{"compound": "rhombohedral NaRuBr₃", "space_group": "R3̄, No. 148", "method": "r2SCAN+rVV10", "conventional cell volume (hexagonal axes) [Å³]": 728.7, "number of formula units Z": 6}
{"compound": "orthorhombic WPt₂Ni", "space_group": "Pmmm, No. 47", "method": "DFT-r2SCAN", "unit cell volume (Z = 1) [Å³]": 56.53}
{"compound": "TiHfS2Se2", "space_group": "P3m1", "method": "PET-OMat-S+D3(BJ) (machine-learned potential)", "cell volume V [Å³]": 127.6, "number of atoms in the cell": 6}
{"compound": "tetragonal Tl₂NbSCl₅", "space_group": "I4mm, No. 107", "method": "BLYP", "unit cell volume (Z = 2) [Å³]": 570.0}
{"compound": "trigonal IrCu₂Al₃", "space_group": "P3̄m1, No. 164", "method": "MACE-MPA-0 (machine-learned potential)", "unit-cell volume (Z = 1) [Å³]": 80.10}
{"compound": "KNaGa2Ti4O12", "space_group": "P21/m", "method": "r2SCAN+rVV10", "unit-cell volume [Å³]": 495.6, "number of atoms in the cell": 40}
{"compound": "rhombohedral AlRuO₃", "space_group": "R32, No. 155", "method": "DFT-r2SCAN", "unit-cell volume (hexagonal axes, 30 atoms) [Å³]": 284.1}
{"compound": "tetragonal NaAlGe", "space_group": "P4/nmm, No. 129", "method": "DFT-PBEsol", "cell volume [Å³]": 126.4, "number of formula units Z": 2, "volume per atom [Å³]": 21.07}
{"compound": "tetragonal InCuHgSiS₄", "space_group": "I4̄, No. 82", "method": "DFT-r2SCAN", "volume of the conventional unit cell [Å³]": 346.2, "number of atoms in the cell": 16}
{"compound": "orthorhombic Sc₂HfPt₃", "space_group": "Immm, No. 71", "method": "DFT-r2SCAN", "unit-cell volume [Å³]": 223.2, "number of atoms in the cell": 12}
{"compound": "rhombohedral Zn₄SeTe₃", "space_group": "R3m, No. 160", "method": "PBEsol+D3(BJ)+U", "cell volume (hexagonal axes) [Å³]": 599.1, "number of formula units Z": 3}
{"compound": "orthorhombic AlI₂Br", "space_group": "Cmc2₁, No. 36", "method": "r2SCAN+rVV10", "volume of the unit cell (Z = 4) [Å³]": 621.3, "volume per atom [Å³]": 38.83}
{"compound": "tetragonal Cu₂BeSiTe₄", "space_group": "I4̄2m, No. 121", "method": "HSEsol", "unit cell volume [Å³]": 391.5, "number of atoms in the cell": 16, "volume per atom [Å³]": 24.47}
{"compound": "hexagonal CePt₃Al₂", "space_group": "P6/mmm, No. 191", "method": "DFT-r2SCAN", "conventional cell volume [Å³]": 107.8, "number of formula units Z": 1}
{"compound": "rhombohedral Ca₂Au₁₅Sn₂", "space_group": "R3̄m, No. 166", "method": "DFT-r2SCAN", "unit cell volume (hexagonal axes) [Å³]": 1153, "number of atoms in the cell": 57}
{"compound": "Ni2CuAl", "space_group": "P4/mmm", "method": "PET-OMat-S (machine-learned potential)", "unit cell volume (4 atoms) [Å³]": 46.05, "volume per atom [Å³]": 11.51}